DFT results

[DFT-r2SCAN] AsFeO (space group P2_1/c): ρλ product along the least favorable axis = 107 ×10⁻¹⁶ Ω m²
[DFT-r2SCAN] Au5Pt3 (space group Cmmm): ρλ product along the least favorable axis = 11.3 ×10⁻¹⁶ Ω m²